r²SCAN gives Y6NiRu5 (Immm) a first-neighbor distance r(Y–Ru) of 2.91 Å and a first-neighbor distance r(Y–Ni) of 2.94 Å.
r²SCAN predicts that Pd2ZnRb2O6 (C2/m) has a calculated electronic band gap of 1.69 eV.
SG4 gives Zn3SnPb2As3Sb3 (Cm) a heat of formation of 0.08 eV per atom.
r²SCAN predicts that the neutral v_{Ag} defect in silver indium tungstate (AgInW2O8) (P2/c) (at the Ag-rich extreme) has an unrelaxed defect formation energy of 1.49 eV.
DFT-LDA predicts that the Mn_{Co} defect in GaCoCuO4 (Imma) (on 1 of 4 sublattice sites) (remark: not the ground state; doubtful: it includes the strain energy of another functional's geometry) has a substitution energy E_sub of -1.59 eV.
r²SCAN-L predicts that Sn2HgCdSe2 (Pccm) ((1+1) SL) (remark: doubtful: it includes the strain energy of another functional's geometry) has a heat of formation of -0.24 eV per atom.
r²SCAN predicts that In2Mg5Sc (Amm2) has a lightness (L*) of 85, an a* (CIELAB colour) of 4, a b* coordinate in CIELAB colour space of 1 and a CIE 1976 a,b chroma of 4.
r²SCAN predicts that Ga4ZnMg5 (P4/mmm) has an ε2 at 0.5 eV excluding the intraband (Drude) term of 106, an ε2 at 0.75 eV excluding the intraband (Drude) term of 61, an ε2 at 1 eV excluding the intraband (Drude) term of 25, an ε2 at 1.25 eV excluding the intraband (Drude) term of 12, an ε2 at 1.5 eV excluding the intraband (Drude) term of 6.4 and an ε2 at 2 eV excluding the intraband (Drude) term of 3.1.
HSE gives the (11-20) surface of AlBNP (P3m1) (9.5 Å film) a surface ionization energy of 5.47 eV.
r²SCAN gives PtRh2W (Amm2) a stiffness coefficient c11 of 531 GPa, a stiffness coefficient c12 of 222 GPa, a stiffness coefficient c13 of 215 GPa, a stiffness coefficient c22 of 479 GPa, a stiffness coefficient c23 of 207 GPa and a stiffness coefficient c33 of 480 GPa.
r²SCAN+rVV10 gives bromine trifluoride (BrF3) (Cmc21) an effective mass of electrons of 2.30 m_0.
r²SCAN+rVV10 gives V2AuTe6 (C2/m) an occupation n_5p per Te atom of 4.3 and a tellurium 5p band centre (filled states only, Fermi level at zero) of -2.83 eV.
r²SCAN+rVV10 gives Ag6SnTe4 (Fmm2) an EFG tensor eigenvalue Vzz for Sn of 3.36 ×10²¹ V/m².
HSE06 + spin-orbit coupling predicts that Sr5Bi3F (I4/mcm) has an undoped electrical conductivity over relaxation time along the a axis at 300 K of 0.38 ×10¹⁸ per Ω m s, an undoped electrical conductivity over relaxation time along the a axis at 600 K of 1.0 ×10¹⁸ per Ω m s, an undoped electrical conductivity over relaxation time along the a axis at 900 K of 2.1 ×10¹⁸ per Ω m s, an intrinsic σ/τ along c at 300 K of 0.14 ×10¹⁸ per Ω m s, an intrinsic σ/τ along c at 600 K of 0.57 ×10¹⁸ per Ω m s and an intrinsic σ/τ along c at 900 K of 1.2 ×10¹⁸ per Ω m s.
HSE predicts that the Te_{Al} defect in a-Al20La20O60 (site average) (remark: this method failed its lab check; a learned potential made the glass) has a (3+/2+) CTL above the VBM of 2.23 eV, a (3+/2+) CTL below the CBM of 3.04 eV, a (2+/1+) CTL above the VBM of 0.99 eV, a (2+/1+) CTL below the CBM of 4.28 eV, a (1+/0) CTL above the VBM of 3.61 eV and a (1+/0) CTL below the CBM of 1.66 eV.
r²SCAN predicts that MnNb3 (Immm) has a stiffness coefficient c11 of 185 GPa, a stiffness coefficient c12 of 88.3 GPa, a stiffness coefficient c13 of 77.6 GPa, a stiffness coefficient c22 of 214 GPa, a stiffness coefficient c23 of 102 GPa and a stiffness coefficient c33 of 205 GPa.
HSE predicts that the (11-20) surface of palladium monotelluride (PdTe) (R3m) (thickness t = 22.1 Å) has a WF of 4.98 eV.
r²SCAN+U gives HgZnNiF6 (P-31c) a DOS effective mass md* of the conduction band of 0.48 m_0, an effective conduction band density of states (300 K) of 8.4e+18 cm⁻³, an energy offset of the next same-spin conduction band of 1.31 eV, a mh* of 7.4 m_0, a hole density-of-states effective mass of 8.4 m_0 and a hole effective density of states (Nv) at 300 K of 6.1e+20 cm⁻³.
r²SCAN predicts that Pd4ZrMg3 (P4/mmm) has a Fermi-level DOS projected onto Zr 4d orbitals (per eV per Zr atom) of 1.65 and a Fermi-level DOS projected onto Pd 4d orbitals (per eV per Pd atom) of 0.23.
MACE-MPA-0 (machine-learned potential) predicts that Ni4Cu4Ru (I4/mmm) has a K0 of 168 GPa.
r²SCAN predicts that V3CuO8 (P-1) has a largest phonon frequency in the Brillouin zone of 988 cm^-1, a highest LO phonon frequency at Γ of 988 cm^-1, a first moment of the normalized phonon density of states of 394 cm^-1, a Debye temperature θD from the average phonon frequency of 756 K, a max. phononic bandgap width of 70 cm^-1 and a zero-point energy (ZPE) of 73.3 meV atom⁻¹.
r²SCAN predicts that the D011 nickel trialuminide(001) surface (thickness t = 4.8 Å) (remark: doubtful) has a WF of 4.40 eV.
r²SCAN+rVV10 gives a-Ta2O5–TiO2–Bi2O3 (38.5 mol% Ta2O5, 46.2 mol% TiO2, 15.4 mol% Bi2O3) (remark: a learned potential made the glass; this method failed its lab check; its conductivities tend to be low) an Allen–Feldman (AF) thermal conductivity at T = 300 K of 0.725 W/m-K and a Dth at 300 K of 0.310 mm²/s.
r²SCAN predicts that Sc5YS6 (C2/m) has a Drude plasma frequency of 5.83 eV, a r.m.s. Fermi speed of 6.84 ×10⁵ m/s, a ρλ of 10.3 ×10⁻¹⁶ Ω m², an ωp,min of 5.59 eV, a plasma frequency along the direction where it is highest of 6.01 eV and a ρ0λ along the best axis of 9.77 ×10⁻¹⁶ Ω m².